Q: What does r²SCAN+rVV10 give for the (211) SnGe₄ surface in I4₁/a?
A: The surface energy γ is 1.15 J m⁻².

Task: estimate the r²SCAN+rVV10 result for BiPbRbBr₆ in P3̄1c.
Answer: energy above the convex hull 37 meV atom⁻¹, crystal binding energy relative to isolated atoms 2.86 eV/atom, calculated density 4.60 g/cm³ and SOC-corrected formation energy -1.072 eV/atom